Computed values

r²SCAN run on YPt5 [P6/mmm, #191] finished: unit cell volume = 108.2 Å³, number of formula units Z = 1